Calculated properties

DFT-PBEsol run on Ca₂Mn₄PbGe₃ [Amm2, #38] finished: aggregate compressional wave velocity V_P = 4.585 km/s, shear sound speed (polycrystalline) = 2.502 km/s, Debye temperature from elastic wave velocities = 317.1 K
DFT-PBEsol run on CoAu₂CuSn₂ [Immm, #71] (remark: not the ground state) finished: aggregate compressional wave velocity V_P = 3.652 km/s, shear sound speed (polycrystalline) = 1.626 km/s, Debye temperature from elastic wave velocities = 211.5 K